Calculated properties

C2H6Se6 [P21/c, #14] was studied in rVV10, where its unit-cell volume (Z = 2) equals 514.7 Å³ and its volume per atom equals 18.38 Å³.
CrO(SO4) [P-1, #2] was studied in r2SCAN+U, where its unit cell volume (14 atoms) equals 161.1 Å³.